DFT results

We ran a hydrogen-like model (on r2SCAN's band mass) on Al on Si's site in SnGe2Si (I-42d) (remark: a hydrogen-like estimate) and found that its defect's deepest level, from the nearer band edge is 0.01 eV and its Al's acceptor level above the valence-band top is 0.01 eV.